{"formula": "BaAuIn5", "sg": "P4/mmm", "xc": "r²SCAN", "unscreened plasma frequency [eV]": 5.22, "Fermi-surface rms average of vF [×10⁵ m/s]": 8.10, "λ × ρ0 [×10⁻¹⁶ Ω m²]": 15.8, "ωp,min [eV]": 4.66, "plasma frequency along the direction where it is highest [eV]": 5.48, "ρ × λ (best axis) [×10⁻¹⁶ Ω m²]": 14.6}
{"formula": "NbV₅Cr₆", "sg": "Immm, orthorhombic", "xc": "r²SCAN", "unscreened plasma frequency [eV]": 5.17, "Fermi-surface rms average of vF [×10⁵ m/s]": 3.74, "λ × ρ0 [×10⁻¹⁶ Ω m²]": 7.71, "ωp,min [eV]": 4.62, "plasma frequency along the direction where it is highest [eV]": 5.76, "ρ × λ (best axis) [×10⁻¹⁶ Ω m²]": 6.11}
{"formula": "ScNb₂Fe₉", "sg": "R3̄m, rhombohedral", "xc": "r²SCAN", "unscreened plasma frequency [eV]": 2.68, "Fermi-surface rms average of vF [×10⁵ m/s]": 2.63, "λ × ρ0 [×10⁻¹⁶ Ω m²]": 19.5, "ωp,min [eV]": 2.16, "plasma frequency along the direction where it is highest [eV]": 2.91, "ρ × λ (best axis) [×10⁻¹⁶ Ω m²]": 16.8}
{"formula": "Sc3Hf3NbN8", "sg": "R-3m", "xc": "r²SCAN", "unscreened plasma frequency [eV]": 4.68, "Fermi-surface rms average of vF [×10⁵ m/s]": 8.05, "λ × ρ0 [×10⁻¹⁶ Ω m²]": 18.2, "ωp,min [eV]": 4.66, "plasma frequency along the direction where it is highest [eV]": 4.72, "ρ × λ (best axis) [×10⁻¹⁶ Ω m²]": 17.7}
{"formula": "BaPd₅Ag₇", "sg": "Imm2, orthorhombic", "xc": "r²SCAN", "unscreened plasma frequency [eV]": 3.77, "Fermi-surface rms average of vF [×10⁵ m/s]": 5.60, "λ × ρ0 [×10⁻¹⁶ Ω m²]": 21.1, "ωp,min [eV]": 3.46, "plasma frequency along the direction where it is highest [eV]": 4.10, "ρ × λ (best axis) [×10⁻¹⁶ Ω m²]": 17.3}
{"formula": "Zr₆Fe₅Co", "sg": "Immm, orthorhombic", "xc": "r²SCAN", "unscreened plasma frequency [eV]": 3.40, "Fermi-surface rms average of vF [×10⁵ m/s]": 3.99, "λ × ρ0 [×10⁻¹⁶ Ω m²]": 18.2, "ωp,min [eV]": 3.34, "plasma frequency along the direction where it is highest [eV]": 3.46, "ρ × λ (best axis) [×10⁻¹⁶ Ω m²]": 17.0}
{"formula": "ZrFeIn₅", "sg": "P4/mmm, tetragonal", "xc": "r²SCAN", "unscreened plasma frequency [eV]": 3.42, "Fermi-surface rms average of vF [×10⁵ m/s]": 4.88, "λ × ρ0 [×10⁻¹⁶ Ω m²]": 21.8, "ωp,min [eV]": 3.18, "plasma frequency along the direction where it is highest [eV]": 3.86, "ρ × λ (best axis) [×10⁻¹⁶ Ω m²]": 17.5}
{"formula": "Ti₈Pd₃Ag", "sg": "P4/mmm, tetragonal", "xc": "r²SCAN", "unscreened plasma frequency [eV]": 3.83, "Fermi-surface rms average of vF [×10⁵ m/s]": 3.90, "λ × ρ0 [×10⁻¹⁶ Ω m²]": 13.8, "ωp,min [eV]": 2.79, "plasma frequency along the direction where it is highest [eV]": 4.26, "ρ × λ (best axis) [×10⁻¹⁶ Ω m²]": 11.1}
{"formula": "La₃PdPt₂Pb₃", "sg": "P6̄2m, hexagonal", "xc": "r²SCAN", "unscreened plasma frequency [eV]": 2.66, "Fermi-surface rms average of vF [×10⁵ m/s]": 3.97, "λ × ρ0 [×10⁻¹⁶ Ω m²]": 29.1, "ωp,min [eV]": 2.29, "plasma frequency along the direction where it is highest [eV]": 3.27, "ρ × λ (best axis) [×10⁻¹⁶ Ω m²]": 19.0}
{"formula": "Ca₂CrRhO₆", "sg": "P2₁/c, monoclinic", "xc": "r2SCAN+U", "unscreened plasma frequency [eV]": 1.42, "Fermi-surface rms average of vF [×10⁵ m/s]": 1.48, "λ × ρ0 [×10⁻¹⁶ Ω m²]": 40.8, "ωp,min [eV]": 1.28, "plasma frequency along the direction where it is highest [eV]": 1.53, "ρ × λ (best axis) [×10⁻¹⁶ Ω m²]": 36.6}
{"formula": "BaNb₃S₆", "sg": "P6₃/mcm, hexagonal", "xc": "r²SCAN", "unscreened plasma frequency [eV]": 1.93, "Fermi-surface rms average of vF [×10⁵ m/s]": 3.04, "λ × ρ0 [×10⁻¹⁶ Ω m²]": 40.7, "ωp,min [eV]": 0.35, "plasma frequency along the direction where it is highest [eV]": 2.35, "ρ × λ (best axis) [×10⁻¹⁶ Ω m²]": 27.6}
{"formula": "Sc₂ZrCu", "sg": "P4/mmm, tetragonal", "xc": "r²SCAN", "unscreened plasma frequency [eV]": 3.69, "Fermi-surface rms average of vF [×10⁵ m/s]": 3.38, "λ × ρ0 [×10⁻¹⁶ Ω m²]": 13.0, "ωp,min [eV]": 3.16, "plasma frequency along the direction where it is highest [eV]": 3.93, "ρ × λ (best axis) [×10⁻¹⁶ Ω m²]": 11.4}
{"formula": "K₂YPaS₄", "sg": "P2/m, monoclinic", "xc": "r2SCAN+rVV10", "unscreened plasma frequency [eV]": 0.50, "Fermi-surface rms average of vF [×10⁵ m/s]": 1.06, "λ × ρ0 [×10⁻¹⁶ Ω m²]": 259, "ωp,min [eV]": 0.20, "plasma frequency along the direction where it is highest [eV]": 0.61, "ρ × λ (best axis) [×10⁻¹⁶ Ω m²]": 181}
{"formula": "CaAgAu", "sg": "Imm2, orthorhombic", "xc": "r²SCAN", "unscreened plasma frequency [eV]": 5.03, "Fermi-surface rms average of vF [×10⁵ m/s]": 8.26, "λ × ρ0 [×10⁻¹⁶ Ω m²]": 16.7, "ωp,min [eV]": 4.42, "plasma frequency along the direction where it is highest [eV]": 5.66, "ρ × λ (best axis) [×10⁻¹⁶ Ω m²]": 13.1}
{"formula": "C36 NbZn₂", "xc": "r²SCAN", "unscreened plasma frequency [eV]": 2.49, "Fermi-surface rms average of vF [×10⁵ m/s]": 3.61, "λ × ρ0 [×10⁻¹⁶ Ω m²]": 31.6, "ωp,min [eV]": 2.48, "plasma frequency along the direction where it is highest [eV]": 2.52, "ρ × λ (best axis) [×10⁻¹⁶ Ω m²]": 30.1}
{"formula": "V₃Mo₈", "sg": "C2/m, monoclinic", "xc": "r²SCAN", "unscreened plasma frequency [eV]": 6.75, "Fermi-surface rms average of vF [×10⁵ m/s]": 7.15, "λ × ρ0 [×10⁻¹⁶ Ω m²]": 8.29, "ωp,min [eV]": 6.37, "plasma frequency along the direction where it is highest [eV]": 7.14, "ρ × λ (best axis) [×10⁻¹⁶ Ω m²]": 7.63}
{"formula": "LiTa₂H₆", "sg": "C2/m, monoclinic", "xc": "r²SCAN", "unscreened plasma frequency [eV]": 4.51, "Fermi-surface rms average of vF [×10⁵ m/s]": 4.70, "λ × ρ0 [×10⁻¹⁶ Ω m²]": 12.5, "ωp,min [eV]": 0.58, "plasma frequency along the direction where it is highest [eV]": 5.64, "ρ × λ (best axis) [×10⁻¹⁶ Ω m²]": 8.19}
{"formula": "La3Ni4Zn7", "sg": "C2/m", "xc": "r²SCAN", "unscreened plasma frequency [eV]": 3.26, "Fermi-surface rms average of vF [×10⁵ m/s]": 3.52, "λ × ρ0 [×10⁻¹⁶ Ω m²]": 17.6, "ωp,min [eV]": 2.49, "plasma frequency along the direction where it is highest [eV]": 3.98, "ρ × λ (best axis) [×10⁻¹⁶ Ω m²]": 12.6}
{"formula": "Zr₂NbIn", "sg": "P4/mmm, tetragonal", "xc": "r²SCAN", "unscreened plasma frequency [eV]": 4.26, "Fermi-surface rms average of vF [×10⁵ m/s]": 4.16, "λ × ρ0 [×10⁻¹⁶ Ω m²]": 11.8, "ωp,min [eV]": 2.63, "plasma frequency along the direction where it is highest [eV]": 4.88, "ρ × λ (best axis) [×10⁻¹⁶ Ω m²]": 9.11}
{"formula": "ZrTi2Ni", "sg": "Cmcm", "xc": "r²SCAN", "unscreened plasma frequency [eV]": 3.00, "Fermi-surface rms average of vF [×10⁵ m/s]": 3.11, "λ × ρ0 [×10⁻¹⁶ Ω m²]": 18.3, "ωp,min [eV]": 2.26, "plasma frequency along the direction where it is highest [eV]": 3.40, "ρ × λ (best axis) [×10⁻¹⁶ Ω m²]": 15.4}
{"formula": "La₂Ru₁₂As₇", "sg": "P6̄, hexagonal", "xc": "r²SCAN", "unscreened plasma frequency [eV]": 1.73, "Fermi-surface rms average of vF [×10⁵ m/s]": 2.04, "λ × ρ0 [×10⁻¹⁶ Ω m²]": 36.2, "ωp,min [eV]": 1.10, "plasma frequency along the direction where it is highest [eV]": 2.56, "ρ × λ (best axis) [×10⁻¹⁶ Ω m²]": 17.6}
{"formula": "Fe₂Co₃Ni₂", "sg": "C2/m, monoclinic", "xc": "r²SCAN", "unscreened plasma frequency [eV]": 6.09, "Fermi-surface rms average of vF [×10⁵ m/s]": 4.79, "λ × ρ0 [×10⁻¹⁶ Ω m²]": 9.33, "ωp,min [eV]": 5.92, "plasma frequency along the direction where it is highest [eV]": 6.31, "ρ × λ (best axis) [×10⁻¹⁶ Ω m²]": 7.79}
{"formula": "Ca₂Mg₂GeSi", "sg": "P6̄m2, hexagonal", "xc": "r²SCAN", "unscreened plasma frequency [eV]": 2.02, "Fermi-surface rms average of vF [×10⁵ m/s]": 6.02, "λ × ρ0 [×10⁻¹⁶ Ω m²]": 76.3, "ωp,min [eV]": 1.91, "plasma frequency along the direction where it is highest [eV]": 2.22, "ρ × λ (best axis) [×10⁻¹⁶ Ω m²]": 72.2}